Computed values

Calculations on cubic YAg3Pd4O12 (Im-3, No. 204) with DFT (r2SCAN) yield a distance to the convex hull of 72 meV/atom, an atomization energy per atom of 3.96 eV/atom, a density of states at the Fermi level of 0.47 per eV per atom, a bare linear specific-heat coefficient γ_b of 22.2 mJ/(mol K²) and a mass per unit volume of 7.56 g/cm^3.
With DFT (r2SCAN), we obtain for tetragonal Nb2MnRu (P4/mmm, No. 123) a distance to the convex hull of 88 meV/atom, an atomization energy per atom of 5.72 eV/atom, a density of states at the Fermi level of 0.53 per eV per atom, a bare linear specific-heat coefficient γ_b of 5.04 mJ/(mol K²) and a mass per unit volume of 9.48 g/cm^3.
With r2SCAN+rVV10, we obtain for orthorhombic Ba7Te5Se (Cmcm, No. 63) a distance to the convex hull of 90 meV/atom, an atomization energy per atom of 4.27 eV/atom, a density of states at the Fermi level of 0.30 per eV per atom, a bare linear specific-heat coefficient γ_b of 9.1 mJ/(mol K²), a mass per unit volume of 4.96 g/cm^3 and a formation enthalpy with spin-orbit coupling of -1.900 eV/atom.
Calculations on monoclinic Sr2HgBiP (P21/m, No. 11) with r2SCAN+rVV10 yield a distance to the convex hull of 16 meV/atom, an atomization energy per atom of 3.06 eV/atom, a density of states at the Fermi level of 0.002 per eV per atom, a bare linear specific-heat coefficient γ_b of 0.020 mJ/(mol K²), a mass per unit volume of 6.34 g/cm^3 and a formation enthalpy with spin-orbit coupling of -0.927 eV/atom.
With r2SCAN+U, we obtain for triclinic Li2PaPuCl8 (P-1, No. 2) a distance to the convex hull of 48 meV/atom, a density of states at the Fermi level of 0.26 per eV per atom, a bare linear specific-heat coefficient γ_b of 7.4 mJ/(mol K²), a mass per unit volume of 3.69 g/cm^3 and a density of states at the Fermi level with spin-orbit coupling of 0.34 per eV per atom.
With DFT (r2SCAN), we obtain for trigonal Ba5Sr2Au2 (P-3m1, No. 164) a distance to the convex hull of 49 meV/atom, an atomization energy per atom of 2.64 eV/atom, a density of states at the Fermi level of 0.97 per eV per atom, a bare linear specific-heat coefficient γ_b of 20.61 mJ/(mol K²), a mass per unit volume of 4.35 g/cm^3 and a formation enthalpy with spin-orbit coupling of -0.340 eV/atom.
Calculations on orthorhombic MgIrO4 (Pnc2, No. 30) with DFT (r2SCAN) yield a distance to the convex hull of 53 meV/atom, an atomization energy per atom of 4.82 eV/atom, a density of states at the Fermi level of 0.10 per eV per atom, a bare linear specific-heat coefficient γ_b of 1.50 mJ/(mol K²), a mass per unit volume of 7.28 g/cm^3 and a formation enthalpy with spin-orbit coupling of -1.472 eV/atom.
With DFT (r2SCAN), we obtain for tetragonal BaAuAl2Ge (I4mm, No. 107) a distance to the convex hull of 0.0 meV/atom, an atomization energy per atom of 3.91 eV/atom, a density of states at the Fermi level of 0.28 per eV per atom, a bare linear specific-heat coefficient γ_b of 3.35 mJ/(mol K²), a mass per unit volume of 6.81 g/cm^3 and a formation enthalpy with spin-orbit coupling of -0.628 eV/atom.
Calculations on monoclinic Ag3In2Ga2 (C2/m, No. 12) with DFT (r2SCAN) yield a distance to the convex hull of 60 meV/atom, an atomization energy per atom of 2.71 eV/atom, a density of states at the Fermi level of 0.30 per eV per atom, a bare linear specific-heat coefficient γ_b of 4.90 mJ/(mol K²) and a mass per unit volume of 8.17 g/cm^3.
With DFT (r2SCAN), we obtain for orthorhombic Ba3In6Sn5 (Pmmn, No. 59) a distance to the convex hull of 49 meV/atom, an atomization energy per atom of 3.08 eV/atom, a density of states at the Fermi level of 0.31 per eV per atom, a bare linear specific-heat coefficient γ_b of 10.2 mJ/(mol K²), a mass per unit volume of 6.33 g/cm^3 and a formation enthalpy with spin-orbit coupling of -0.452 eV/atom.
With DFT (r2SCAN), we obtain for La8Zn (I4/mmm) a distance to the convex hull of 82 meV/atom, an atomization energy per atom of 3.66 eV/atom, a density of states at the Fermi level of 1.38 per eV per atom, a bare linear specific-heat coefficient γ_b of 29.25 mJ/(mol K²) and a mass per unit volume of 6.43 g/cm^3.
Calculations on tetragonal Rb2NiI5 (I4mm, No. 107) with r2SCAN+U+rVV10 yield a distance to the convex hull of 92 meV/atom, a density of states at the Fermi level of 0.09 per eV per atom, a bare linear specific-heat coefficient γ_b of 1.60 mJ/(mol K²), a mass per unit volume of 4.35 g/cm^3 and a formation enthalpy with spin-orbit coupling of -0.875 eV/atom.
With DFT (r2SCAN), we obtain for Ta2Ni9Ge (P4/mmm) a distance to the convex hull of 54 meV/atom, an atomization energy per atom of 5.39 eV/atom, a density of states at the Fermi level of 0.69 per eV per atom, a bare linear specific-heat coefficient γ_b of 19.7 mJ/(mol K²), a mass per unit volume of 11.35 g/cm^3 and a formation enthalpy with spin-orbit coupling of -0.260 eV/atom.
Calculations on La2RhPt3Sb4 (P-4m2) with DFT (r2SCAN) yield a distance to the convex hull of 49 meV/atom, an atomization energy per atom of 5.01 eV/atom, a density of states at the Fermi level of 0.40 per eV per atom, a bare linear specific-heat coefficient γ_b of 9.4 mJ/(mol K²), a mass per unit volume of 10.6 g/cm^3 and a formation enthalpy with spin-orbit coupling of -0.936 eV/atom.
With DFT (r2SCAN), we obtain for tetragonal TiTa2W3 (P4/mmm, No. 123) a distance to the convex hull of 84 meV/atom, an atomization energy per atom of 7.43 eV/atom, a density of states at the Fermi level of 1.05 per eV per atom, a bare linear specific-heat coefficient γ_b of 14.82 mJ/(mol K²), a mass per unit volume of 16.1 g/cm^3 and a formation enthalpy with spin-orbit coupling of -0.011 eV/atom.
Calculations on tetragonal PrIr4B4 (P42/n, No. 86) with DFT (r2SCAN) (remark: 4f levels left out) yield a distance to the convex hull of 0.0 meV/atom, a density of states at the Fermi level of 0.26 per eV per atom, a bare linear specific-heat coefficient γ_b of 5.49 mJ/(mol K²), a mass per unit volume of 13.52 g/cm^3 and a formation enthalpy with spin-orbit coupling of -0.605 eV/atom.